Computed values

Formula & Space group & Theory & Remark & Result & observed \\
\hline
NaMo$_{2}$O$_{2}$(PO$_{4}$)(P$_{2}$O$_{7}$) & P2$_{1}$/c & r2SCAN+U & - & T$_{C}$ 4.8 K; magnetic transition temperature (MFA) 18 K; Θ$_{CW}$ -19 K; spin-wave bandwidth 8.6 meV & - \\
TiNbVAl & F-43m & r²SCAN & may be wrong, to judge by measurements & T$_{C}$ 2240 K; magnetic transition temperature (MFA) 2640 K; Θ$_{CW}$ 2640 K; spin-wave bandwidth 828 meV & - \\
Sc$_{2}$Sb & I4/mmm & r²SCAN & - & T$_{C}$ 274 K; magnetic transition temperature (MFA) 542 K; Θ$_{CW}$ 509 K; spin-wave bandwidth 1020 meV & - \\
GdNi$_{2}$O$_{4}$ & Fd$\bar{3}$m & r²SCAN & - & T$_{C}$ 206 K; magnetic transition temperature (MFA) 254 K; Θ$_{CW}$ 66 K; spin-wave bandwidth 134 meV & - \\
MgTi$_{3}$V$_{5}$O$_{16}$ & P1 & r2SCAN+U & - & T$_{C}$ 108 K; magnetic transition temperature (MFA) 253 K; Θ$_{CW}$ 193 K; spin-wave bandwidth 187 meV; magnon stiffness constant D 90 meV Å²; exchange stiffness coefficient 0.93 pJ/m & - \\
GdLu3S6 & P21/m & r²SCAN & - & T$_{C}$ 0.99 K; magnetic transition temperature (MFA) 3.4 K; Θ$_{CW}$ 3.4 K; spin-wave bandwidth 0.41 meV & - \\
FeNF$_{2}$ & C2/m & r2SCAN+U+rVV10 & - & T$_{C}$ 9.2 K; magnetic transition temperature (MFA) 21 K; Θ$_{CW}$ 21 K; spin-wave bandwidth 4.4 meV & - \\
cubic Laves phase EuPt$_{2}$ & - & r2SCAN+U & - & T$_{C}$ 159 K; magnetic transition temperature (MFA) 183 K; Θ$_{CW}$ 183 K; spin-wave bandwidth 19 meV & Curie temperature = 105 K \\
La10Ga3Ge3 & P-62m & r²SCAN & - & T$_{C}$ 7.5 K; magnetic transition temperature (MFA) 14 K; Θ$_{CW}$ 14 K; spin-wave bandwidth 41 meV & - \\
InMoO$_{4}$ & P2$_{1}$/c & r2SCAN+U & - & T$_{C}$ 48 K; magnetic transition temperature (MFA) 94 K; Θ$_{CW}$ 94 K; spin-wave bandwidth 99 meV; magnon stiffness constant D 65 meV Å²; exchange stiffness coefficient 0.36 pJ/m & - \\
AuRhF$_{5}$ & C2/c & r²SCAN & - & T$_{C}$ 64 K; magnetic transition temperature (MFA) 93 K; Θ$_{CW}$ 93 K; spin-wave bandwidth 77 meV; magnon stiffness constant D 160 meV Å²; exchange stiffness coefficient 0.61 pJ/m & - \\
La$_{2}$Mn$_{2}$O$_{7}$ & Fd$\bar{3}$m & r2SCAN+U & - & T$_{C}$ 83 K; magnetic transition temperature (MFA) 123 K; Θ$_{CW}$ 123 K; spin-wave bandwidth 29 meV; magnon stiffness constant D 53 meV Å²; exchange stiffness coefficient 0.94 pJ/m & La2Mn2O7 (monoclinic): Curie temperature = 167 K, Curie-Weiss temperature = 159 K \\